Calculated properties

1. ZnSn2As3 in #9: r2SCAN+rVV10 (remark: elastically unstable) elastic constant (C11) 73.7 GPa, elastic constant (C12) 30.7 GPa, elastic constant (C13) 35.2 GPa, elastic constant (C22) 76.1 GPa, elastic constant (C23) 40.1 GPa, elastic constant (C33) 97.4 GPa
2. Mg5In6Ga in Immm: DFT (r2SCAN) elastic constant (C11) 73.4 GPa, elastic constant (C12) 35.2 GPa, elastic constant (C13) 32.1 GPa, elastic constant (C22) 75.0 GPa, elastic constant (C23) 35.0 GPa, elastic constant (C33) 76.4 GPa
3. Li2SeO4·H2O in #4: DFT (r2SCAN) elastic constant (C44) 26.4 GPa, elastic constant (C55) 15.2 GPa, elastic constant (C66) 14.5 GPa, elastic constant (C15) -2.7 GPa, elastic constant (C25) 1.6 GPa, elastic constant (C35) 1.7 GPa
4. LiSrBS3 in #62: DFT (r2SCAN) elastic constant (C11) 77.4 GPa, elastic constant (C12) 20.6 GPa, elastic constant (C13) 26.1 GPa, elastic constant (C22) 72.5 GPa, elastic constant (C23) 17.8 GPa, elastic constant (C33) 65.1 GPa